Calculated properties

Within r2SCAN, wollastonite (monocalcium silicate) [#2] (T/K = 600) is found to have a percentage ratio of third-order to harmonic forces under classical thermal sampling of 20, a 100 × τ_4ph⁻¹/τ_total⁻¹ for heat-carrying modes of 16 and a percentage contribution of tunneling to thermal conductivity of 31. Within r2SCAN, Cu4AuZn [#191] is found to have an absorption cross section per unit volume of a small sphere in water from 400 to 700 nm of 27 μm²/μm³ and an absorption cross section per unit volume of a small sphere in water from 700 to 1350 nm of 1.9 μm²/μm³. arsenious sulfide (As2S3) [#62] was studied in rVV10, where its ΔH_f equals -0.23 eV atom⁻¹. Experimentally, As2S3 (orpiment, P21/c) has a formation enthalpy of -96.2 kJ/mol, or -0.199 eV/atom (298.15 K). Within r2SCAN with spin–orbit coupling, La4Mg3Co [P4/mmm] is found to have a spin contribution to the magnetization of 0.06 T. Within r2SCAN, LaCuAl [Pnma] is found to have a plasma frequency ω_p of 3.48 eV, a root-mean-square Fermi velocity of 3.90 ×10⁵ m/s, an interconnect figure of merit ρλ of 17.0 ×10⁻¹⁶ Ω m², an ω_p,min of 2.61 eV, a highest plasma frequency ω_p in any direction of 4.19 eV and a product of bulk resistivity and mean free path (ρ_0λ) along the optimal axis of 11.9 ×10⁻¹⁶ Ω m². Within r2SCAN, OsRu on amorphous ZrO2 (remark: a learned potential made the glass) is found to have a Φ_m,vac (separated metal slab) of 4.665 eV and a work of adhesion W_ad for rigid separation of 2.411 J m-2. Within r2SCAN+D3(BJ), SOI2 [P21/m] is found to have a lowest zone-center optical phonon frequency (negative if imaginary) of 26.29 cm^-1. Within HISS, hafnium replacing yttrium (Hf_Y) (5-fold site) in Y4C5 [#55] (substituted fraction x = 1/16) (remark: doubtful: the cell isn't fully relaxed) is found to have an average DOS within approximately ±0.4 eV of the Fermi level of 0.210 states/eV per atom. thallium vanadium sulfide (Tl3VS4) [#217] was studied in r2SCAN+rVV10, where its shear modulus μ equals 8.6 GPa, its Young's modulus of elasticity equals 23.6 GPa, its Poisson's ratio (μ) equals 0.37, its mass density equals 6.23 g cm⁻³, its bulk modulus equals 30.0 GPa and its universal anisotropy equals 5.0. Experimentally, it has a density of 6.24 g/cm³ (cubic). Within r2SCAN, CaMgSi2P4 [#82] is found to have a ΔE_hull of 65 meV/atom, an energy of cohesion of 3.94 eV atom⁻¹ and a mass density of 2.39 g cm⁻³. Within r2SCAN, As substituting for N (next to 4 Hf) in LaCuHf2N4 [Cmcm] (1 in 16) is found to have a calculated largest E_g near the Fermi energy of 0.419 eV and a calculated energy gap between occupied and unoccupied states of 0.419 eV. zirconium disulphide (ZrS2) [#166] was studied in HSE06 with spin–orbit coupling, where its relaxation-time-normalized electrical conductivity of the undoped crystal parallel to the a axis at 900 K equals 0.00098 ×10¹⁸ per Ω m s and its conductivity-to-relaxation-time ratio (undoped, c direction, 900 K) equals 0.0010 ×10¹⁸ per Ω m s. Within r2SCAN, CaMg11Al [#12] is found to have an absorption cross section per unit volume of a small sphere in water from 400 to 700 nm of 7.9 μm²/μm³ and an absorption cross section per unit volume of a small sphere in water from 700 to 1350 nm of 2.0 μm²/μm³. Within HSE06, CsHg2TlSe4 [#23] is found to have a calculated E_gap of 2.11 eV. Within r2SCAN+rVV10, In4SnSe8 [#160] is found to have a volume of 26.9 Å³/atom. RbNaHgF6 [#149] was studied in HSE06 (remark: doubtful: the average over energy may be far from the value at the Fermi level itself, and can even change the other way), where its average DOS within approximately ±0.4 eV of the Fermi level equals 0.617 states/eV per atom.